Calculated properties

With r²SCAN+rVV10, we obtain for Rb3CePu3S8 (space group R-3m) a net magnetic moment μ of 1.00 μB per atom.
With AM05, we obtain for Mn4FePtNi4 (space group P4mm) a net magnetic moment μ of 2.04 μB per atom.
With r2SCAN, we obtain for CaVB4 (space group P6/mmm) a net magnetic moment μ of 0.00 μB per atom.
Calculations on WRu3 (space group P-6m2) with r²SCAN+rVV10 yield a net magnetic moment μ of 0.00 μB per atom.
With r²SCAN+U, we obtain for In3VF6 (space group Pnnm) a net magnetic moment μ of 0.20 μB per atom.
Calculations on Sr23Hf4RuO32 (space group Cmmm) with r²SCAN0 yield a net magnetic moment μ of 0.00 μB per atom.
Calculations on K3Ca2HfO6 (space group C2/m) with r2SCAN yield a net magnetic moment μ of 0.08 μB per atom.
With r²SCAN+rVV10, we obtain for CrVO2(OH)2 (space group C2/m) a net magnetic moment μ of 0.00 μB per atom.
With r²SCAN+rVV10, we obtain for Fe3At8 (space group C2/m) a net magnetic moment μ of 0.00 μB per atom.
With r2SCAN, we obtain for ordered Y3Mg1.5Zn0.5 (space group P21/m) a net magnetic moment μ of 0.13 μB per atom.
With v2-sregTM, we obtain for Hf8CoPd3 (space group P4/mmm) a net magnetic moment μ of 0.06 μB per atom.
With r2SCAN, we obtain for LaYB8 (space group P42/mnm) a net magnetic moment μ of 0.00 μB per atom.